DFT results

With r2SCAN+rVV10 with HSE06 band edges, we obtain for P63/mmc MoSe2(0001) on Fddd Ag2SeO4(001) a valence offset (film less substrate) of 0.900 eV and a conduction offset (film less substrate) of 0.267 eV.
With r2SCAN, we obtain for BaPuN2 in P63/mmc a sunlight absorbed by an opaque piece of 69 %, a daylight through a 10 nm film of 57 %, a width of hyperbolic range of 0.00 eV and a mean interband ε2 from 800 to 2500 nm of 5.8.
With r2SCAN, we obtain for Fe3 Mn1 N4 in I-42m an elastic constant (C11) of 200 GPa, an elastic constant (C12) of 139 GPa, an elastic constant (C13) of 134 GPa, an elastic constant (C33) of 218 GPa, an elastic constant (C44) of 69.5 GPa and an elastic constant (C66) of 70.6 GPa.
With r2SCAN, we obtain for Ge2 Mn1 Sc2 in C2/m a mean Bader charge (Sc) of 1.49 e, a mean Bader charge (Mn) of 0.06 e and a mean Bader charge (Ge) of -1.52 e.
Calculations on a neutral Au vacancy (site 3 of 4) in La3Au8Al3 in P-1 (28-atom cell, from the pure elements) with PET-MAD-S 1.6 (machine-learned potential) yield a defect formation energy of 1.53 eV.
Calculations on Te and Zn on each other's sites in Zn4TeSe3 in P-43m (charge: 0) with r2SCAN+rVV10 yield an energy to exchange two nearby atoms of 5.79 eV.
With r2SCAN, we obtain for Mo2 Pt1 Ti3 in P4/mmm a field gradient Vzz (Mo) of 3.52 ×10²¹ V/m², a field gradient's asymmetry (Mo) of 0.00, a quadrupole coupling size (Mo) of 1.87 MHz and a highest NQR line (Mo) of 0.562 MHz.
With r2SCAN, we obtain for the (001) facet of Cr2 Rh3 in I4/mmm a surface energy of 2.04 J/m².
With r2SCAN+rVV10, we obtain for Au1 Bi2 Rb5 in R-3m a nearest neighbours (Au–Bi) of 2.73 Å, a nearest neighbours (Rb–Bi) of 3.67 Å, a nearest neighbours (Rb–Au) of 3.70 Å and a nearest neighbours (Rb–Rb) of 3.89 Å.
Calculations on 18H-silicon carbide with r2SCAN yield a shear modulus of 202 GPa, a Young's modulus of 468 GPa, a Poisson ratio of 0.16, a density of 3.22 g/cm³, a hydrostatic bulk modulus of 228 GPa and a universal anisotropy index of 0.12. When SiC (4H, P63mc) is measured, the density is 3.21 g/cm³. When SiC (6H, P63mc) is measured, the Poisson's ratio is 0.17. When SiC (cubic, F-43m) is measured, the bulk modulus is 210 GPa (polycrystal, 293 K). When SiC (phase not stated) is measured, the shear modulus is 186 GPa. When SiC (α, P63mc) is measured, the Young's modulus is 450 GPa (pressureless-sintered dense commercial ceramic).
With r2SCAN+rVV10, we obtain for P42/mnm MgF2(100) on R-3c Ba3W2O9(11-20) a work of separation of 0.492 J/m², a shortest distance across of 2.03 Å and an interface dipole of 2.23 eV.
With r2SCAN, we obtain for In2 Ir2 Ru1 Sn1 Y3 in Amm2 a resistivity times mean free path along worst axis of 31.6 ×10⁻¹⁶ Ω m².
Calculations on Fe2 Mn1 N1 Ni1 in P4/mmm with r2SCAN yield an interband ε2 (3 eV) of 16 and an interband ε2 (5 eV) of 8.1.
With r2SCAN, we obtain for ordered LaIr2Sn1.5Ge0.5 in P-4m2 a reflectance (450 nm) of 45 %, a reflectance (550 nm) of 45 %, a reflectance (633 nm) of 52 % and a reflectance (650 nm) of 53 %.
With r2SCAN+rVV10, we obtain for the (10-15) facet of Sb2 Sn1 Te4 in P63mc (remark: perhaps lowered by a distortion) a surface energy of 0.41 J/m².
Calculations on Ge2 Lu1 Pd2 in I4/mmm with PBEsol yield a density of states within about 0.2 eV of the Fermi level of 0.508 states/eV per atom, a Drude plasma energy (mean over directions) of 5.449 eV, a Drude plasma energy (in the basal plane) of 4.574 eV, a Drude plasma energy (along c) of 6.873 eV, a resistivity times mean free path, ρλ (mean over directions) of 11.17 10⁻¹⁶ Ω m² and a resistivity times mean free path, ρλ (in the basal plane) of 14.87 10⁻¹⁶ Ω m².
With r2SCAN, we obtain for Ge1 Mg6 Sn2 in Immm a rms displacement along one axis at 0 K (Mg) of 0.062 Å, a rms displacement along one axis at 0 K (Sn) of 0.039 Å and a rms displacement along one axis at 0 K (Ge) of 0.044 Å.
With HSE06, we obtain for Ag1 Pd1 Sc2 in P4/mmm a lowest optical phonon at the zone centre (negative if imaginary) of 89.11 cm⁻¹.
With TM, we obtain for the (0001) facet of Ir2 Rh1 in P-3m1 (6.6 Å thick film) a density of states within about 0.2 eV of the Fermi level of 1.413 states/eV per atom.
Calculations on O14 Te2 Tl2 U3 in P-1 with r2SCAN yield an electron mass (at 2° from a) of 15 m_e.
With r2SCAN, we obtain for Ge3 Mg1 Sr1 in Cmcm a reflectance (450 nm) of 47 %, a reflectance (550 nm) of 40 %, a reflectance (633 nm) of 37 % and a reflectance (650 nm) of 36 %.
With r2SCAN, we obtain for Y3ScO6 in R-3 a mean linear thermal expansion (1000 K) of 8.1 ppm/K and a mean linear thermal expansion (1300 K) of 8.2 ppm/K.
Calculations on H2 Hf1 Se1 in R3m with vdW-DF3-opt1 yield a shear modulus (Hill average) of 76.12 GPa, a Young's modulus (Hill average) of 187.1 GPa, an elastic constant C11 of 244.8 GPa, an elastic constant C12 of 67.30 GPa and an elastic constant C13 of 39.14 GPa.
With MS-PBEl, we obtain for Au2 Sc3 Zn1 in P4/mmm a calculated band gap of 0.00 eV.
With r2SCAN, we obtain for TiMoPtAl3 in Amm2 an energy of formation of -0.63 eV per atom.
With HSE06, we obtain for Cs2PbO2 in P-1 a volume of 29.6 Å³ per atom.
With r2SCAN, we obtain for Cu6 F11 O1 in P1 a mean electron mass of 6.20 electron masses.
Calculations on In substituting for Sn in Zr5Sn3C in P63/mcm (1 in 12) with HSEsol yield a density of states within about 0.4 eV of the Fermi level of 0.449 states/eV per atom.
With r2SCAN, we obtain for Al1 Co2 Nd2 in Immm a reflectance (450 nm) of 54 %, a reflectance (550 nm) of 55 %, a reflectance (633 nm) of 58 % and a reflectance (650 nm) of 59 %.
Calculations on Fe1 In1 La4 in Immm with r2SCAN yield an electrons per atom (filled shells, In 5s) of 1.2, a band centre from the Fermi level (filled shells, In 5s) of -5.24 eV, an electrons per atom (filled shells, In 5p) of 2.2 and a band centre from the Fermi level (filled shells, In 5p) of -1.22 eV.
Calculations on La1 O6 Sb1 Zr1 in P-31c with r2SCAN yield an electron Frohlich coupling of 3.11, an electron polaron binding of 197 meV, an electron polaron mass of 1.9 m_e, a hole Frohlich coupling of 6.05 and a mean longitudinal polar phonon of 62 meV.
Calculations on beta-calcium nitride with GW (G0W0 from r2SCAN) yield a calculated band gap of 1.87 eV. Experimentally, Ca3N2 (α, anti-bixbyite, Ia-3) has a band gap of 1.55 eV.